orthorhombic CuHgPdO4 (Imma) by r²SCAN -> hole mass (along a) 4.2 m_e, hole mass (along b) 4.3 m_e, hole mass (along c) 5.0 m_e
monoclinic Rb2Ba3Br8 (C2/m) by r2SCAN+rVV10 -> hole mass (at 7° from a) 4.6 m_e, hole mass (along b) 12 m_e, hole mass (at 7° from the normal to the ab plane) 35 m_e